Calculated properties

YLaTe3 (space group Cmcm), lanthanum vacancy, in the growth that favours it most; r2SCAN+rVV10 with HSE06 band edges (remark: further charges may be stable); ΔEf(q = +1) with the Fermi energy at the VBM: 2.90 eV; ΔEf(q = -1) with the Fermi energy at the VBM: 2.28 eV; ΔEf(q = -2) with the Fermi energy at the VBM: 2.52 eV; ΔEf(q = -3) with the Fermi energy at the VBM: 3.05 eV
K2ZnSbS4H (space group P-1), bromine substitutional on sulfur, site 2i at 0.01 0.8 0.29, in equilibrium with the phases into which the crystal would decompose; r2SCAN with HSE06 band edges; ΔEf(q = +1) with the Fermi energy at the VBM: -0.15 eV; ΔEf(q = 0) with the Fermi energy at the VBM: 1.83 eV; ΔEf(q = -1) with the Fermi energy at the VBM: 4.17 eV
Te2SO7 (space group Pmn21), C on O's site, site 4b at 0.24 0.91 0.87, in the growth that favours it most; r2SCAN+rVV10 with HSE06 band edges (remark: further charges may be stable); ΔEf(q = +1) with the Fermi energy at the VBM: 2.42 eV; ΔEf(q = 0) with the Fermi energy at the VBM: 4.12 eV; ΔEf(q = -1) with the Fermi energy at the VBM: 7.08 eV
In2SnO5 (space group Cmcm), interstitial In, in the growth that favours it most; r2SCAN with HSE06 band edges (remark: further charges may be stable); ΔEf(q = +3) with the Fermi energy at the VBM: -6.88 eV; ΔEf(q = +2) with the Fermi energy at the VBM: -4.09 eV
Al3GaSb4 (space group P-43m), antimony vacancy, in the growth that favours it most; r2SCAN+rVV10 with HSE06 band edges; ΔEf(q = +3) with the Fermi energy at the VBM: 3.21 eV; ΔEf(q = +2) with the Fermi energy at the VBM: 3.18 eV; ΔEf(q = +1) with the Fermi energy at the VBM: 2.90 eV; ΔEf(q = 0) with the Fermi energy at the VBM: 3.48 eV; ΔEf(q = -1) with the Fermi energy at the VBM: 3.85 eV; ΔEf(q = -2) with the Fermi energy at the VBM: 5.12 eV
gudmundite (FeSbS), chlorine substitutional on sulfur, in the growth that favours it most; r2SCAN with HSE06 band edges; ΔEf(q = +1) with the Fermi energy at the VBM: 0.91 eV; ΔEf(q = 0) with the Fermi energy at the VBM: 1.56 eV; ΔEf(q = -1) with the Fermi energy at the VBM: 2.85 eV
Ag2BeSiS4 (space group I-4), Si on S's site, in the growth that favours it most; r2SCAN with HSE06 band edges (remark: further charges may be stable); ΔEf(q = -2) with the Fermi energy at the VBM: 8.99 eV
Mg4HgS5 (space group R3m), Li on Hg's site, in the growth that favours it most; r2SCAN with HSE06 band edges; ΔEf(q = -1) with the Fermi energy at the VBM: 1.09 eV
NbLiO2 (space group R3m), lithium vacancy, in the growth that favours it most; r2SCAN with HSE06 band edges; ΔEf(q = 0) with the Fermi energy at the VBM: 0.59 eV; ΔEf(q = -1) with the Fermi energy at the VBM: 0.64 eV
SmSeO3Cl (space group Pnma), zirconium substitutional on samarium, in equilibrium with the phases into which the crystal would decompose; r2SCAN with HSE06 band edges (remark: further charges may be stable); ΔEf(q = +1) with the Fermi energy at the VBM: -1.18 eV; ΔEf(q = 0) with the Fermi energy at the VBM: 2.66 eV; ΔEf(q = -1) with the Fermi energy at the VBM: 6.49 eV
Y2SrSi3O10 (space group P-1), magnesium substitutional on yttrium, site 2i at 0.34 0.24 0.69, in the growth that favours it most; r2SCAN with HSE06 band edges (remark: further charges may be stable); ΔEf(q = 0) with the Fermi energy at the VBM: 1.46 eV; ΔEf(q = -1) with the Fermi energy at the VBM: 3.33 eV
chalcopyrite MgGeAs2, germanium vacancy, in the growth that favours it most; r2SCAN with HSE06 band edges (remark: further charges may be stable); ΔEf(q = -4) with the Fermi energy at the VBM: 7.90 eV
C17H17ClN2O3 (space group P-1), hydrogen vacancy, site 2i at 0.14 0.57 0.31, in equilibrium with the phases into which the crystal would decompose; r2SCAN+rVV10 with HSE06 band edges (remark: further charges may be stable); ΔEf(q = +1) with the Fermi energy at the VBM: 0.91 eV; ΔEf(q = 0) with the Fermi energy at the VBM: 1.29 eV
In5Bi3S12 (space group C2/m), manganese substitutional on indium, site 4i at 0.4 0 0.01, in the growth that favours it most; r2SCAN with HSE06 band edges; ΔEf(q = +5) with the Fermi energy at the VBM: -3.69 eV; ΔEf(q = +4) with the Fermi energy at the VBM: -2.86 eV; ΔEf(q = +3) with the Fermi energy at the VBM: -1.92 eV
C14H8Cu2N6O (space group C2/c), F on O's site, in equilibrium with the phases into which the crystal would decompose; r2SCAN+rVV10 with HSE06 band edges; ΔEf(q = -1) with the Fermi energy at the VBM: 4.45 eV
double perovskite Ba2MgWO6 (space group Fm-3m), O vacancy, in the growth that favours it most; r2SCAN with HSE06 band edges (remark: further charges may be stable); ΔEf(q = +2) with the Fermi energy at the VBM: -4.95 eV; ΔEf(q = +1) with the Fermi energy at the VBM: -1.76 eV; ΔEf(q = 0) with the Fermi energy at the VBM: 2.23 eV